Calculated properties

At the DFT-LDA level, monoclinic ordered Rb0.5K0.5TlBrCl in P2/m, #10 shows a ΔE_mix vs. P2/m RbKTl2Cl4 and P2/m RbKTl2Br4 of 12.58 meV per atom, a Voigt–Reuss–Hill shear modulus of 9.12 GPa, a polycrystalline Young's modulus (Hill) of 24.23 GPa, a max. Γ phonon freq. (computed cell) of 148.7 cm-1, a ν_VRH of 0.328 and a longitudinal acoustic velocity (polycrystalline average) of 2.714 km/s.